DFT results

Q: What does PBEsol give for orthorhombic CaMg4Pd (Cmcm, #63)?
A: The conventional cell volume (Z = 4) is 536.6 Å³.